DFT results

Tl4BrCl3 in Pmmm was studied in r2SCAN+rVV10, where its crystallographic density D_x equals 7.39 g/cm3, its formation energy ΔE_cp relative to the most competing phases equals 4 meV/atom and its cohesive energy (E_coh) equals 3.00 eV/atom.
Within DFT-PBE, tetragonal lithium iron arsenide in P4/nmm is found to have a crystallographic density D_x of 5.17 g/cm3, a formation energy ΔE_cp relative to the most competing phases of -47 meV/atom, a cohesive energy (E_coh) of 3.63 eV/atom and a density of states at the Fermi energy of 0.25 per eV per atom.
orthorhombic LiPbF3 in Cmcm was studied in DFT-r2SCAN, where its crystallographic density D_x equals 6.37 g/cm3 and its cohesive energy (E_coh) equals 4.14 eV/atom.
Within rev-vdW-DF2, trigonal InPbPSe in P3m1 is found to have a crystallographic density D_x of 6.06 g/cm3 and a formation energy ΔE_cp relative to the most competing phases of 170 meV/atom.
Within DFT-PBEsol, chalcopyrite zinc silicon arsenide is found to have a crystallographic density D_x of 4.75 g/cm3. In the lab, it shows a density of 4.7 g/cm³ (chalcopyrite).
Within DFT-r2SCAN, hexagonal TiMoCu2 in P-6m2 is found to have a crystallographic density D_x of 8.063 g/cm3, a nearest-neighbor distance averaged over all atoms of 2.659 Å, an a-axis lattice constant of 2.659 Å, a cell parameter along the c axis of 9.111 Å and a Mo-site bond length averaged over the 12 nearest neighbours of 2.701 Å.
trigonal Cs2HgS in P3m1 was studied in r2SCAN+rVV10, where its crystallographic density D_x equals 4.35 g/cm3 and its cohesive energy (E_coh) equals 2.15 eV/atom.
Within DFT-PBE, tetragonal Ag2BiO4 in I41/a is found to have a crystallographic density D_x of 8.41 g/cm3, a formation energy ΔE_cp relative to the most competing phases of 10 meV/atom, a cohesive energy (E_coh) of 3.35 eV/atom and a density of states at the Fermi energy of 0.60 per eV per atom.
Within r2SCAN+rVV10, cubic Sr3SnS4 in Pm-3m is found to have a crystallographic density D_x of 3.99 g/cm3, a formation energy ΔE_cp relative to the most competing phases of 25 meV/atom and a cohesive energy (E_coh) of 4.68 eV/atom.
Within r2SCAN+U, trigonal PbNiMnO6 in P312 is found to have a crystallographic density D_x of 7.30 g/cm3.
Within DFT-r2SCAN, monoclinic Zr2Ti3Si4 in P21/c is found to have a crystallographic density D_x of 4.99 g/cm3, a formation energy ΔE_cp relative to the most competing phases of -76 meV/atom, a cohesive energy (E_coh) of 5.86 eV/atom and a density of states at the Fermi energy of 0.56 per eV per atom.
cubic LaCe3N in Pm-3m was studied in DFT-PBE, where its crystallographic density D_x equals 7.77 g/cm3, its formation energy ΔE_cp relative to the most competing phases equals 87 meV/atom, its cohesive energy (E_coh) equals 5.03 eV/atom and its density of states at the Fermi energy equals 1.84 per eV per atom.
Within DFT-r2SCAN, CsRbCr2F6 in P4/m is found to have a crystallographic density D_x of 4.53 g/cm3, a formation energy ΔE_cp relative to the most competing phases of 60 meV/atom and a cohesive energy (E_coh) of 4.25 eV/atom.
hexagonal CsNaNi2H6 in P63/mmc was studied in DFT-r2SCAN, where its crystallographic density D_x equals 4.14 g/cm3, its formation energy ΔE_cp relative to the most competing phases equals 155 meV/atom, its cohesive energy (E_coh) equals 2.59 eV/atom and its density of states at the Fermi energy equals 0.01 per eV per atom.
Rb2BeCo2Se4 in P42/nnm was studied in DFT-r2SCAN, where its crystallographic density D_x equals 4.49 g/cm3 and its cohesive energy (E_coh) equals 3.60 eV/atom.
CoGe(BO3)2 in R-3 was studied in r2SCAN+U, where its crystallographic density D_x equals 4.73 g/cm3 and its formation energy ΔE_cp relative to the most competing phases equals 9 meV/atom.